DFT results

When the indium rhodium telluride InRhTe<sub>2</sub> in No. 166 is calculated with r2SCAN, the elastic modulus C<sub>13</sub> is 27.65 GPa, the elastic modulus C<sub>33</sub> is 58.79 GPa, the elastic modulus C<sub>44</sub> is 2.33 GPa, the polarization-averaged intraband plasma energy is 3.926 eV, the bare in-plane plasma frequency ω<sub>p</sub>,ab is 4.725 eV and the c-axis Drude plasma frequency is 1.261 eV.

When SnBeSeTe in No. 186 is calculated with BEEF-vdW, the elastic modulus C<sub>13</sub> is 4.28 GPa, the elastic modulus C<sub>33</sub> is 9.11 GPa, the elastic modulus C<sub>44</sub> is 2.21 GPa and the polycrystalline Poisson's ratio ν (Hill average) is 0.242.

When the lithium calcium selenide Li<sub>2</sub>CaSe<sub>2</sub> in No. 164 is calculated with PBEsol, the elastic modulus C<sub>13</sub> is 24.31 GPa, the elastic modulus C<sub>33</sub> is 80.69 GPa, the elastic modulus C<sub>44</sub> is 32.02 GPa, the polycrystalline Poisson's ratio ν (Hill average) is 0.217, the polycrystalline longitudinal sound velocity is 4.909 km/s and the transverse sound velocity v<sub>t</sub> of the polycrystalline aggregate is 2.951 km/s.

We ran PBEsol on the Sc-Zr-Al compound ScZr<sub>2</sub>Al in No. 123 and found that its elastic modulus C<sub>13</sub> is 71.03 GPa, its elastic modulus C<sub>33</sub> is 121.3 GPa, its elastic modulus C<sub>44</sub> is 57.97 GPa, its polycrystalline Poisson's ratio ν (Hill average) is 0.307, its polycrystalline longitudinal sound velocity is 5.278 km/s and its transverse sound velocity v<sub>t</sub> of the polycrystalline aggregate is 2.787 km/s.

When the chromium cobalt selenide CrCoSe<sub>2</sub> in No. 162 is calculated with PBEsol (remark: doubtful), the elastic modulus C<sub>13</sub> is 74.14 GPa, the elastic modulus C<sub>33</sub> is 143.9 GPa, the elastic modulus C<sub>44</sub> is 46.14 GPa, the highest spin magnetic moment among all atomic sites is 2.996 μB, the polycrystalline Poisson's ratio ν (Hill average) is 0.329 and the polycrystalline longitudinal sound velocity is 4.555 km/s.

We ran PBEsol on the Mg-Ag-Cu compound MgAgCu<sub>2</sub> in No. 119 and found that its elastic modulus C<sub>13</sub> is 94.39 GPa, its elastic modulus C<sub>33</sub> is 133.3 GPa, its elastic modulus C<sub>44</sub> is 59.45 GPa and its polycrystalline Poisson's ratio ν (Hill average) is 0.368.

When Nb2GaC in R3m is calculated with r2SCAN, the elastic modulus C<sub>13</sub> is 132.7 GPa, the elastic modulus C<sub>33</sub> is 309.6 GPa, the elastic modulus C<sub>44</sub> is 132.2 GPa, the polycrystalline Poisson's ratio ν (Hill average) is 0.247, the polycrystalline longitudinal sound velocity is 6.686 km/s and the transverse sound velocity v<sub>t</sub> of the polycrystalline aggregate is 3.873 km/s.

We ran LDA on the Zr-Al-Ga compound ZrAl<sub>2</sub>Ga in No. 139 and found that its elastic modulus C<sub>13</sub> is 45.89 GPa, its elastic modulus C<sub>33</sub> is 219.0 GPa, its elastic modulus C<sub>44</sub> is 90.25 GPa, its polycrystalline Poisson's ratio ν (Hill average) is 0.196, its polycrystalline longitudinal sound velocity is 6.581 km/s and its transverse sound velocity v<sub>t</sub> of the polycrystalline aggregate is 4.049 km/s.

We ran PBEsol on the Ta-Au-Al compound Ta<sub>2</sub>AuAl in No. 139 and found that its elastic modulus C<sub>13</sub> is 141.7 GPa, its elastic modulus C<sub>33</sub> is 289.1 GPa, its elastic modulus C<sub>44</sub> is 118.9 GPa and its polycrystalline Poisson's ratio ν (Hill average) is 0.372.

When the K-Li-La-Bi compound KLi<sub>2</sub>LaBi<sub>2</sub> in No. 164 is calculated with PBEsol, the elastic modulus C<sub>13</sub> is 12.93 GPa, the elastic modulus C<sub>33</sub> is 26.21 GPa, the elastic modulus C<sub>44</sub> is 17.01 GPa, the polycrystalline Poisson's ratio ν (Hill average) is 0.166, the polycrystalline longitudinal sound velocity is 2.925 km/s and the transverse sound velocity v<sub>t</sub> of the polycrystalline aggregate is 1.852 km/s.

When NaGaSnS4 in I-4 is calculated with PBEsol, the elastic modulus C<sub>13</sub> is 17.09 GPa, the elastic modulus C<sub>33</sub> is 22.12 GPa, the elastic modulus C<sub>44</sub> is 13.68 GPa, the polycrystalline Poisson's ratio ν (Hill average) is 0.298, the polycrystalline longitudinal sound velocity is 3.304 km/s and the transverse sound velocity v<sub>t</sub> of the polycrystalline aggregate is 1.772 km/s.

When the Ca-Pd-Sn compound CaPd<sub>2</sub>Sn in No. 166 is calculated with PBEsol, the elastic modulus C<sub>13</sub> is 23.65 GPa, the elastic modulus C<sub>33</sub> is 32.16 GPa, the elastic modulus C<sub>44</sub> is 25.13 GPa, the polarization-averaged intraband plasma energy is 6.312 eV, the bare in-plane plasma frequency ω<sub>p</sub>,ab is 6.840 eV and the c-axis Drude plasma frequency is 5.095 eV.

When CuGa3Sb2Se2 in P-4m2 is calculated with HSE06, the elastic modulus C<sub>13</sub> is 43.06 GPa, the elastic modulus C<sub>33</sub> is 80.67 GPa, the elastic modulus C<sub>44</sub> is 39.90 GPa, the polycrystalline Poisson's ratio ν (Hill average) is 0.268, the polycrystalline longitudinal sound velocity is 4.266 km/s and the transverse sound velocity v<sub>t</sub> of the polycrystalline aggregate is 2.403 km/s.

We ran PBEsol on the Ni-Ag compound Ni<sub>7</sub>Ag<sub>2</sub> in No. 189 (with the lattice vectors of Ni<sub>7</sub>Cu<sub>2</sub>) and found that its elastic modulus C<sub>13</sub> is 203.2 GPa, its elastic modulus C<sub>33</sub> is 578.6 GPa, its elastic modulus C<sub>44</sub> is 22.58 GPa, its highest spin magnetic moment among all atomic sites is 0.715 μB, its polycrystalline Poisson's ratio ν (Hill average) is 0.428 and its polycrystalline longitudinal sound velocity is 5.977 km/s.

We ran optB88-vdW on Ag<sub>2</sub>SI<sub>4</sub> in No. 87 and found that its elastic modulus C<sub>13</sub> is 10.15 GPa, its elastic modulus C<sub>33</sub> is 32.85 GPa, its elastic modulus C<sub>44</sub> is 5.85 GPa, its polycrystalline Poisson's ratio ν (Hill average) is 0.296, its polycrystalline longitudinal sound velocity is 2.295 km/s and its transverse sound velocity v<sub>t</sub> of the polycrystalline aggregate is 1.235 km/s.

When Cs2SeN2 in R-3m is calculated with PBEsol, the elastic modulus C<sub>13</sub> is 6.02 GPa, the elastic modulus C<sub>33</sub> is 39.30 GPa, the elastic modulus C<sub>44</sub> is 8.62 GPa, the polycrystalline Poisson's ratio ν (Hill average) is 0.251, the polycrystalline longitudinal sound velocity is 2.546 km/s and the transverse sound velocity v<sub>t</sub> of the polycrystalline aggregate is 1.468 km/s.